{"formula": "ZnHgV2O7", "sg": "C2, No. 5", "case": "C2 ordering, 33% unlike pairs", "xc": "HSE06", "remark": "doubtful: it includes the strain energy of another functional's geometry", "energy relative to the C2 order with 100% unlike pairs [meV/atom]": 23.57}